Simulation summary

r2SCAN+U+rVV10 predicts that CoMnO4 (Pmc21) (at 600 K) has a median heat-carrier speed in the least thermally conductive direction of 1.8 km s⁻¹ and a median lifetime of heat-carrying phonons along the direction of lowest thermal conductivity of 18 ps.

r2SCAN+rVV10 gives Cs1 Gd1 Te4 (#125) (calculated at 300 K) a median heat-carrier speed in the least thermally conductive direction of 1.0 km s⁻¹ and a median lifetime of heat-carrying phonons along the direction of lowest thermal conductivity of 20 ps.

r²SCAN gives Bi2 I1 O4 Sm1 (#123) (calculated at 300 K) a median heat-carrier speed in the least thermally conductive direction of 1.5 km s⁻¹ and a median lifetime of heat-carrying phonons along the direction of lowest thermal conductivity of 33 ps.

r2SCAN+U gives AgCoO2 (P63/mmc) (at 300 K) a median heat-carrier speed in the least thermally conductive direction of 4.4 km s⁻¹ and a median lifetime of heat-carrying phonons along the direction of lowest thermal conductivity of 53 ps.

r²SCAN predicts that B2 Cu1 O16 S4 (#2) (calculated at 300 K) has a median heat-carrier speed in the least thermally conductive direction of 1.5 km s⁻¹.

r²SCAN predicts that huntite (CaMg₃(CO₃)₄) (calculated at 600 K) has a median phonon group velocity (heat-carrying modes) of 3.2 km s⁻¹.